First-principles data

Calculations on Fe₁₃Ge₃ (Pm-3m) with r²SCAN yield a total magnetization per formula unit of 33.43 μ_B.
Calculations on TaNiAs (Pnma) with r²SCAN+rVV10 yield a total magnetization per formula unit of 0.00 μ_B.
Calculations on CrTiOsO₆ (P4₂nm) with r²SCAN+U yield a total magnetization per formula unit of 0.00 μ_B.
Calculations on BaFeNiSb₂ (I-4m2) with r²SCAN yield a total magnetization per formula unit of 0.00 μ_B.